Bi₂Sn₂O₇ (110) covered by PbS (110) | r2SCAN+rVV10 with HSE06 band edges | valence offset (film less substrate) 2.80 eV
LaBO₃ (011) covered by Li₃PO₄ (100) | r2SCAN+rVV10 with HSE06 band edges | valence offset (film less substrate) -0.420 eV | conduction offset (film less substrate) 0.811 eV
ZnIn₂Te₄ (001) covered by LiI (100), fit 2 | r2SCAN+rVV10 with HSE06 band edges | valence offset (film less substrate) -1.47 eV | conduction offset (film less substrate) 2.05 eV
MgGeAs₂ (101) covered by AgAlSe₂ (101), fit 2 | r2SCAN+rVV10 with HSE06 band edges (remark: this method missed its lab check) | valence offset (film less substrate) -0.87 eV | conduction offset (film less substrate) -0.08 eV
RbHoO₂ (0001) covered by tetragonal HfO₂ (101) | r2SCAN+rVV10 with HSE06 band edges (remark: 4f levels left out) | valence offset (film less substrate) -4.79 eV | conduction offset (film less substrate) -3.55 eV
Y₂SiO₅ (10-1) covered by RuTe₂ (100) | r2SCAN+rVV10 with HSE06 band edges | valence offset (film less substrate) 2.46 eV | conduction offset (film less substrate) -3.40 eV
TiO₂ (110) (P4₂/mnm) covered by ZnSnAs₂ (101) | r2SCAN+rVV10 with HSE06 band edges | valence offset (film less substrate) 2.78 eV | conduction offset (film less substrate) 0.05 eV
Gd₃BiO₃ (001) covered by MoSe₂ (0001) | r2SCAN+rVV10 with HSE06 band edges (remark: 4f levels left out) | valence offset (film less substrate) -1.24 eV | conduction offset (film less substrate) -0.46 eV
BP (110) covered by RuAl₂ (001) | r2SCAN+rVV10 with HSE06 band edges | valence offset (film less substrate) 1.09 eV | conduction offset (film less substrate) -0.26 eV
TaON (100) covered by HfO₂ (010) (Pbca) | r2SCAN+rVV10 with HSE06 band edges | valence offset (film less substrate) -1.57 eV | conduction offset (film less substrate) 1.36 eV
Y₂O₃ (110) covered by ZnTe (110) | r2SCAN+rVV10 with HSE06 band edges | valence offset (film less substrate) 2.37 eV | conduction offset (film less substrate) -1.27 eV
monoclinic HfZrO₄ (001) [ferroelectric hafnia (100)] covered by Ca₃BiN (100) | r2SCAN+rVV10 with HSE06 band edges | valence offset (film less substrate) 5.10 eV | conduction offset (film less substrate) 0.0920 eV
Pnma K2SO4(010) on F-43m InP(110) | r2SCAN+rVV10 with HSE06 band edges | valence offset (film less substrate) -3.19 eV | conduction offset (film less substrate) 3.01 eV
CaSO₄ (010) covered by Ca₃SnO (100) | r2SCAN+rVV10 with HSE06 band edges | valence offset (film less substrate) 6.86 eV | conduction offset (film less substrate) -1.12 eV
cubic HfO₂ (111) covered by Ge (111) | r2SCAN+rVV10 with HSE06 band edges | valence offset (film less substrate) 3.19 eV | conduction offset (film less substrate) -1.57 eV; vs measured: the interface of Ge with HfO2: valence band offset = 3 eV (Ge's edge is the higher, MOCVD film, internal photoemission), conduction band offset = 2 eV (HfO2's edge is the higher, film, oxide grown by MOCVD, internal photoemission)
R-3m RbYS2(10-14) on P-62m SrP(10-10) | r2SCAN+rVV10 with HSE06 band edges | valence offset (film less substrate) -2.18 eV | conduction offset (film less substrate) -0.10 eV